r2SCAN meta-GGA predicts that NaCu(SO4)F (C2/c) has an E_hull of 0.0 meV/atom, a cohesive energy (E_coh) of 4.21 eV atom⁻¹ and a density of 3.59 g/cc.

r²SCAN+rVV10 predicts that C15H14O2 (P-1) has an E_hull of 152 meV/atom, a cohesive energy (E_coh) of 5.13 eV atom⁻¹ and a density of 1.37 g/cc.